- Na<sub>3</sub>Cd<sub>2</sub>PaS<sub>6</sub> (C2/m): r²SCAN band centre from the valence band top (filled shells, S 3p) -1.66 eV
- HgAl2Te3S (P1): r2SCAN+rVV10 band centre from the valence band top (filled shells, Te 5p) -2.03 eV, electrons per atom (filled shells, S 3p) 4.8, band centre from the valence band top (filled shells, S 3p) -2.93 eV
- K2NpS4 (I4/mmm): r2SCAN+rVV10 band centre from the valence band top (filled shells, S 3p) -1.95 eV
- Li2BaGeS4 (I-42m): r²SCAN band centre from the valence band top (filled shells, S 3p) -1.66 eV
- orthorhombic K2CePd3S6 (Fmmm, no. 69): r2SCAN+rVV10 band centre from the valence band top (filled shells, Pd 4d) -2.60 eV, electrons per atom (filled shells, S 3p) 4.6, band centre from the valence band top (filled shells, S 3p) -2.45 eV
- ThTeS (Pnma): r2SCAN+rVV10 band centre from the valence band top (filled shells, Te 5p) -2.60 eV, electrons per atom (filled shells, S 3p) 4.5, band centre from the valence band top (filled shells, S 3p) -3.51 eV
- KLiInI<sub>3</sub> (P2<sub>1</sub>/m): r2SCAN+rVV10 band centre from the valence band top (filled shells, I 5p) -1.97 eV
- Pb<sub>5</sub>S<sub>2</sub>Br<sub>6</sub> (C2/m): r2SCAN+rVV10 band centre from the valence band top (filled shells, Br 4p) -2.10 eV
- CsNa<sub>2</sub>BiBr<sub>6</sub> (R3): r2SCAN+rVV10 band centre from the valence band top (filled shells, Br 4p) -1.13 eV
- Cs<sub>2</sub>GeTe<sub>3</sub> (C2/m): r2SCAN+rVV10 band centre from the valence band top (filled shells, Te 5s) -9.98 eV, electrons per atom (filled shells, Te 5p) 4.6, band centre from the valence band top (filled shells, Te 5p) -1.28 eV
- Na<sub>2</sub>MnGe<sub>2</sub>Se<sub>6</sub> (I4/mcm): r2SCAN+rVV10 band centre from the valence band top (filled shells, Se 4p) -2.28 eV
- Ba<sub>5</sub>Sb<sub>8</sub>S<sub>17</sub> (C2/c): r2SCAN+rVV10 band centre from the valence band top (filled shells, S 3p) -2.11 eV
- trechmannite (AgAsS<sub>2</sub>): r²SCAN band centre from the valence band top (filled shells, S 3p) -3.09 eV
- C<sub>24</sub>H<sub>24</sub>I<sub>2</sub>S<sub>2</sub>Si<sub>2</sub> (P-1): r2SCAN+rVV10 band centre from the valence band top (filled shells, I 5p) -2.93 eV
- K<sub>3</sub>BiTe<sub>3</sub> (P2<sub>1</sub>3): r2SCAN+rVV10 band centre from the valence band top (filled shells, Te 5s) -9.41 eV, electrons per atom (filled shells, Te 5p) 4.9, band centre from the valence band top (filled shells, Te 5p) -0.89 eV
- Ag<sub>3</sub>SbS<sub>3</sub> (P2<sub>1</sub>/c): r²SCAN band centre from the valence band top (filled shells, S 3p) -2.95 eV
- argyrodite Ag<sub>9</sub>GaSe<sub>6</sub> (P2<sub>1</sub>3): r²SCAN band centre from the valence band top (filled shells, Se 4p) -2.81 eV
- Bi<sub>2</sub>Te<sub>2</sub>Se (P2<sub>1</sub>/m): r2SCAN+rVV10 band centre from the valence band top (filled shells, Te 5p) -2.02 eV, electrons per atom (filled shells, Se 4p) 4.4, band centre from the valence band top (filled shells, Se 4p) -2.46 eV
- LiCdInBr<sub>4</sub> (P2<sub>1</sub>/m): r2SCAN+rVV10 band centre from the valence band top (filled shells, Br 4p) -2.03 eV
- CaCu<sub>2</sub>GeSe<sub>4</sub> (I-42m): r²SCAN band centre from the valence band top (filled shells, Se 4p) -3.35 eV
- chalcopyrite MgGeSb<sub>2</sub>: r2SCAN+rVV10 band centre from the valence band top (filled shells, Sb 5p) -2.30 eV
- GdSI (Pmmn): r2SCAN+rVV10 band centre from the valence band top (filled shells, I 5p) -1.13 eV
- Rb<sub>2</sub>Cu<sub>2</sub>ThS<sub>4</sub> (C2/m): r²SCAN band centre from the valence band top (filled shells, Th 5f) -2.09 eV, electrons per atom (filled shells, S 3p) 4.9, band centre from the valence band top (filled shells, S 3p) -3.23 eV
- K<sub>6</sub>GaAs<sub>3</sub> (P2<sub>1</sub>/m): r2SCAN+rVV10 band centre from the valence band top (filled shells, As 4s) -9.51 eV, electrons per atom (filled shells, As 4p) 4.5, band centre from the valence band top (filled shells, As 4p) -1.13 eV
- InCrS3 (Cmc21): r2SCAN+rVV10 band centre from the valence band top (filled shells, S 3p) -2.72 eV
- Cs<sub>3</sub>TlCd<sub>2</sub>Br<sub>8</sub> (P-3m1): r2SCAN+rVV10 band centre from the valence band top (filled shells, Cd 4d) -7.49 eV, electrons per atom (filled shells, Br 4p) 5.6, band centre from the valence band top (filled shells, Br 4p) -1.56 eV
- Rb<sub>2</sub>YbBr<sub>4</sub> (I4/mmm): r2SCAN+rVV10 band centre from the valence band top (filled shells, Br 4p) -5.19 eV
- Ga<sub>2</sub>SbSe<sub>4</sub> (P4/nnc): r2SCAN+rVV10 band centre from the valence band top (filled shells, Sb 5p) -2.82 eV, electrons per atom (filled shells, Se 4p) 4.4, band centre from the valence band top (filled shells, Se 4p) -2.47 eV
- Tl<sub>6</sub>At<sub>5</sub>Br (C2/m): r2SCAN+rVV10 band centre from the valence band top (filled shells, Br 4p) -2.37 eV
- Cu<sub>2</sub>HfTe<sub>2</sub>S (C2/m): r²SCAN band centre from the valence band top (filled shells, Te 5p) -3.47 eV, electrons per atom (filled shells, S 3p) 4.7, band centre from the valence band top (filled shells, S 3p) -4.14 eV
- Rb<sub>2</sub>NbI<sub>2</sub>Cl<sub>4</sub> (Fmmm): r2SCAN+rVV10 band centre from the valence band top (filled shells, Cl 3p) -3.74 eV
- Ba<sub>4</sub>Ga<sub>4</sub>SnSe<sub>12</sub> (P-42<sub>1</sub>c): r2SCAN+rVV10 band centre from the valence band top (filled shells, Sn 5s) -7.94 eV, electrons per atom (filled shells, Sn 5p) 2.0, electrons per atom (filled shells, Se 4p) 4.8, band centre from the valence band top (filled shells, Se 4p) -1.81 eV